{"formula": "hexagonal SrTa4O11", "sg": "P6_322", "xc": "DFT-HSE06", "magnetic moment per formula unit [μB]": 0.00}
{"formula": "cubic Zr4Sb3", "sg": "I-43d", "xc": "DFT-r2SCAN", "net magnetic moment [μB/formula unit]": 0.00}
{"formula": "cubic RbLiZrF6", "sg": "F-43m", "xc": "DFT-PBE", "net magnetic moment [μB per formula unit]": 0.00}
{"formula": "trigonal Pt2Bi3Se", "sg": "P-3m1", "xc": "r2SCAN+rVV10", "magnetic moment [μB/formula unit]": 0.00}
{"formula": "orthorhombic CaAuGa", "sg": "Pnma", "xc": "r2SCAN+rVV10", "magnetic moment [μB/formula unit]": 0.00}
{"formula": "orthorhombic CaAcGe3", "sg": "Cmcm", "xc": "DFT-r2SCAN", "total spin moment [μB per formula unit]": 0.00}
{"formula": "Cu(IO3)2·2H2O", "sg": "P21/c", "xc": "r2SCAN+rVV10", "magnetic moment [μB per formula unit]": 0.00}
{"formula": "BaCdSiSe4", "sg": "Ama2", "xc": "r2SCAN+rVV10", "net magnetic moment [μB/formula unit]": 0.00}
{"formula": "monoclinic Ac2ScAlO6", "sg": "C2/m", "xc": "DFT-r2SCAN", "magnetic moment [μB/formula unit]": 0.00}
{"formula": "rhombohedral CaMn2SnO6", "sg": "R3", "xc": "r2SCAN+U", "total magnetic moment [μB/formula unit]": 8.0}
{"formula": "tetragonal Co3Ni2Si5", "sg": "P4/mmm", "xc": "DFT-r2SCAN", "remark": "another spin order may be lower", "net magnetic moment [μB per formula unit]": 2.42}
{"formula": "CoPtAg2Al4", "sg": "P4mm", "xc": "WC", "remark": "another spin order may be lower", "net magnetic moment [μB per formula unit]": 0.58}
{"formula": "orthorhombic Mn2Co3PtNi2", "sg": "Pmm2", "xc": "DFT-PBEsol", "remark": "another spin order may be lower", "total magnetic moment [μB per formula unit]": 7.00}
{"formula": "cubic Pt4Zn3Ge3Si2", "sg": "P-43m", "xc": "DFT-r2SCAN", "net moment [μB per formula unit]": 0.00}
{"formula": "monoclinic Am5S6", "sg": "C2/m", "xc": "r2SCAN+rVV10", "magnetic moment [μB/formula unit]": 33.0}
{"formula": "orthorhombic SrZnSn5", "sg": "Cmc2_1", "xc": "DFT-r2SCAN", "magnetic moment [μB/formula unit]": 0.00}